Computed values

At the r2SCAN+rVV10 level, tetragonal CmOBr (P4/nmm) shows a formation energy per atom of -3.09 eV per atom.

At the r2SCAN+rVV10 level, monoclinic V2NbTe6 (C2/m) shows a formation energy per atom of -0.48 eV per atom.